First-principles data

| compound | symmetry | functional | result |
|---|---|---|---|
| Y3ScO6 | R-3 | r2SCAN | avg. Bader charge (Y) 2.21 e; avg. Bader charge (Sc) 2.09 e; avg. Bader charge (O) -1.45 e |
| FeLa₂Mg₄Pt | Amm2, orthorhombic | r2SCAN | avg. Bader charge (La) 1.09 e; avg. Bader charge (Mg) 1.00 e; avg. Bader charge (Fe) -2.92 e; avg. Bader charge (Pt) -3.24 e |
| double perovskite Ca₂O₆OsSc | - | r2SCAN | avg. Bader charge (Ca) 1.60 e; avg. Bader charge (Sc) 2.08 e; avg. Bader charge (Os) 2.34 e; avg. Bader charge (O) -1.27 e |
| CClN₃Sm₂ | Cmmm, orthorhombic | r2SCAN | avg. Bader charge (Sm) 2.02 e; avg. Bader charge (C) 1.79 e; avg. Bader charge (N) -1.67 e; avg. Bader charge (Cl) -0.81 e |
| Au₄CuScZn₂ | R3̄m, rhombohedral | r2SCAN | avg. Bader charge (Sc) 1.68 e; avg. Bader charge (Cu) 0.36 e; avg. Bader charge (Au) -0.76 e; avg. Bader charge (Zn) 0.50 e |
| CuNbTi₂ | P4/mmm, tetragonal | r2SCAN | avg. Bader charge (Ti) 0.96 e; avg. Bader charge (Nb) -0.70 e; avg. Bader charge (Cu) -1.22 e |
| C₁₄H₄₀Si₆ | P1̄, triclinic | r2SCAN+rVV10 | avg. Bader charge (Si) 2.88 e; avg. Bader charge (C) -1.08 e; avg. Bader charge (H) -0.05 e |
| C₁₂H₁₂Cl₂CuN₂O₁₀ | P1̄, triclinic | r2SCAN+rVV10 | avg. Bader charge (N) -1.33 e; avg. Bader charge (H) 0.30 e; avg. Bader charge (Cu) 1.22 e; avg. Bader charge (C) 0.17 e; avg. Bader charge (O) -1.08 e; avg. Bader charge (Cl) 3.30 e |
| Ca₂Pt₃ScSi₄ | P4̄m2, tetragonal | r2SCAN | avg. Bader charge (Ca) 1.42 e; avg. Bader charge (Sc) 1.54 e; avg. Bader charge (Pt) -1.90 e; avg. Bader charge (Si) 0.33 e |
| CsErSe₂ | R3̄m, rhombohedral | r2SCAN+rVV10 | avg. Bader charge (Cs) 0.77 e; avg. Bader charge (Er) 1.91 e; avg. Bader charge (Se) -1.34 e |
| Fe₂Ge₂NSr₂ | C2/m, monoclinic | r2SCAN | avg. Bader charge (Sr) 1.39 e; avg. Bader charge (Fe) 0.42 e; avg. Bader charge (Ge) -1.06 e; avg. Bader charge (N) -1.52 e |
| InMn₃Pt₁₂ | P4/mmm, tetragonal | r2SCAN | avg. Bader charge (Mn) 1.13 e; avg. Bader charge (Pt) -0.38 e; avg. Bader charge (In) 1.14 e |
| Al₂AuPt₂ | P4/mbm, tetragonal | r2SCAN | avg. Bader charge (Pt) -2.03 e; avg. Bader charge (Au) -0.26 e; avg. Bader charge (Al) 2.16 e |
| Cu2MnSn3S8 | R-3m | r2SCAN | avg. Bader charge (Cu) 0.60 e; avg. Bader charge (Mn) 1.29 e; avg. Bader charge (Sn) 1.66 e; avg. Bader charge (S) -0.93 e |
| LiPSe2 | Cc | r2SCAN | avg. Bader charge (Li) 0.90 e; avg. Bader charge (P) 0.35 e; avg. Bader charge (Se) -0.63 e |
| Cu₂La₂Sc | P4/mbm, tetragonal | r2SCAN | avg. Bader charge (La) 1.04 e; avg. Bader charge (Sc) 0.67 e; avg. Bader charge (Cu) -1.37 e |
| Ba4(CN2)N2 | Pnma | r2SCAN | avg. Bader charge (Ba) 1.33 e; avg. Bader charge (C) 1.55 e; avg. Bader charge (N) -1.72 e |
| NaAuC2 | P4/mmm | r2SCAN | avg. Bader charge (Na) 0.88 e; avg. Bader charge (Au) 0.17 e; avg. Bader charge (C) -0.53 e |
| Cu₂HfSc₃ | P4/mmm, tetragonal | r2SCAN | avg. Bader charge (Sc) 1.37 e; avg. Bader charge (Hf) -1.01 e; avg. Bader charge (Cu) -1.55 e |
| ScNi4Cu8 | I4/mmm | r2SCAN | avg. Bader charge (Sc) 1.71 e; avg. Bader charge (Ni) -0.25 e; avg. Bader charge (Cu) -0.09 e |
| Cu₂GaO₄Sc | P3̄m1, trigonal | r2SCAN | avg. Bader charge (Cu) 0.58 e; avg. Bader charge (Sc) 2.06 e; avg. Bader charge (Ga) 1.98 e; avg. Bader charge (O) -1.30 e |
| B₂Ru₅ScTa₂ | Cmmm, orthorhombic | r2SCAN | avg. Bader charge (Sc) 1.62 e; avg. Bader charge (Ta) 1.39 e; avg. Bader charge (Ru) -0.76 e; avg. Bader charge (B) -0.31 e |
| In₆LaPd | P4/mmm, tetragonal | r2SCAN | avg. Bader charge (La) 1.44 e; avg. Bader charge (Pd) -0.89 e; avg. Bader charge (In) -0.09 e |
| Cs4In3PuBr12 | Im-3m | r2SCAN+U | avg. Bader charge (Cs) 0.89 e; avg. Bader charge (In) 0.99 e; avg. Bader charge (Pu) 1.87 e; avg. Bader charge (Br) -0.70 e |